First-principles data

Crystal; Symmetry; Method; Result
MgCuAgHfTe4; I-4; r2SCAN+D3(BJ); "cell volume V 496.0 Å³; number of atoms in the cell 16"
MnCo2Ir; P4/mmm; r2SCAN meta-GGA; "cell volume V 983.2 Å³; number of atoms in the cell 80"
Y3InN4; Cmmm; CHGNet 0.3.0 (machine-learned potential); "cell volume V (16 atoms) 232.0 Å³; volume per atom 14.50 Å³"
CuAl2-type AgIn2; -; AM05; cell volume V (Z = 4) 264.2 Å³
LiIn2AsTe2; I-4m2; PET-OMAD-S (machine-learned potential); "cell volume V 369.3 Å³; number of atoms in the cell 12"
TiIrSi; P-62m; DFT (PBEsol); "cell volume V 128.4 Å³; number of atoms in the cell 9"
Ti3FeRh2; P4/mmm; HSEsol; "cell volume V 82.00 Å³; number of atoms in the cell 6"
In2AlN3; P3m1; MACE-MPA-0 (machine-learned potential); "cell volume V 171.0 Å³; number of atoms in the cell 12"
BiNi2GaO6; R3; DFT-LDA; cell volume V (hexagonal axes, Z = 3) 304.3 Å³
LaBiO4; C2/c; r2SCAN meta-GGA; cell volume V (Z = 4) 356.9 Å³
Ti3Te7; C2/m; r2SCAN+rVV10; "cell volume V 4570 Å³; number of atoms in the cell 160"
Ni3Fe; R-3m; DFT (PBEsol); "cell volume V (hexagonal axes, 12 atoms) 126.7 Å³; volume per atom 10.56 Å³"
PtCo2NiSi8; R3m; DFT (PBE); cell volume V (hexagonal axes, 36 atoms) 496.8 Å³
lithium nitrate; R-3c; r2SCAN+rVV10; "cell volume V (hexagonal axes) 276.3 Å³; number of formula units Z 6"
Sn3SiSe8; C222; DFT (PBEsol); "cell volume V 633.5 Å³; number of atoms in the cell 24"
RbLiBi2O4; C2; DFT (PBE); "cell volume V 334.6 Å³; number of atoms in the cell 16"